| crystal | space group | system | functional | remark | lattice thermal conductivity along the a axis within a single 100 nm grain [W/(m K)] | lattice contribution to the thermal conductivity along b within one grain of size 100 nm [W/(m K)] | lattice thermal conductivity κ_L of an individual 100 nm crystallite along the c axis [W/(m K)] |
|---|---|---|---|---|---|---|---|
| MoGa2ScO6 | C2/c | at a temperature of 300 K | r2SCAN+U | - | 7.2 | 8.6 | 12 |
| La2Te4SeS | Amm2 | at a temperature of 300 K | r2SCAN+rVV10 | metallic, and in good metals electrons carry most of the heat; the lattice part leaves out scattering by electrons, so may be too high | 4.2 | 3.8 | 0.35 |